Simulation summary

Fe9V3O16 [P2/m] | r2SCAN+U | net magnetic moment: 3.00 μB per formula unit
AgWO3(OH)·H2O [P21] | r2SCAN+rVV10 | total spin moment: 0.00 μB per formula unit
TaNbN2 [I-4] | r2SCAN | magnetic moment per formula unit: 0.00 μB
Y3CI3 [C2/m] | r2SCAN | total magnetic moment per formula unit: 0.94 μB
Ti4RuGe [P-3m1] | r2SCAN (remark: the magnetic order is undecided) | magnetic moment per formula unit: 0.59 μB
PdPt2Bi2 [R-3m] | r2SCAN+rVV10 | total spin moment: 0.00 μB per formula unit
ReFeB2 [Amm2] | PBEsol+SOC (remark: another spin order may be lower) | net magnetic moment: 1.56 μB per formula unit
BaCdSbP [P4/nmm] | r2SCAN+rVV10 | magnetic moment: 0.00 μB per formula unit
Y13Ni2Al3 [Immm] | r2SCAN | net moment: 0.00 μB/formula unit
ZrTiAl4 [R-3m] | r2SCAN | net moment per formula unit: 0.00 μB
Sr3VO4 [Pm-3m] | vdW-DF-C09 | net moment: 0.00 μB/formula unit
cubic Laves phase ScCo2 | revTPSS | net moment: 1.8 μB/formula unit
TaCo [Pmma] | PBE | total spin moment: 0.00 μB per formula unit
LiNiGe2 [Pbam] | r2SCAN | total magnetic moment: 0.00 μB per formula unit
YPd2Al [P63/mmc] | r2SCAN | magnetic moment: 0.00 μB per formula unit
HgNbO3 [P-31m] | r2SCAN+D4 | magnetic moment per formula unit: 0.00 μB